Compound, Symmetry, Case, Method, Result
PrCo2B2, I4/mmm, "(101) surface, 6.6 Å film", PBEsol+DMFT, electronic specific heat coefficient 13.745 mJ/(mol K²)
Ca2VO3, P-3m1, -, r2SCAN+U, heat capacity C_v at 50 K 7.8 J/(mol K); heat capacity C_v at 100 K 42.0 J/(mol K); heat capacity C_v at 200 K 97.8 J/(mol K); heat capacity C_v at 298 K 121.8 J/(mol K); heat capacity C_v at 600 K 142.2 J/(mol K); heat capacity C_v at 1000 K 147.0 J/(mol K)
Rb3Sc2HfTe6, C2/m, -, r2SCAN+rVV10, convex hull distance ΔE_hull 21 meV per atom; cohesive energy per atom 4.05 eV atom⁻¹; N(E_F) 0.45 per eV per atom; γ_bare 12.7 mJ/(mol K²); theoretical density 5.41 g/cm^3; DFT+SOC formation energy -1.319 eV atom⁻¹
Ca2ScIn3, Cmmm, -, r²SCAN, convex hull distance ΔE_hull 38 meV per atom; cohesive energy per atom 3.10 eV atom⁻¹; N(E_F) 0.46 per eV per atom; γ_bare 6.48 mJ/(mol K²); theoretical density 4.99 g/cm^3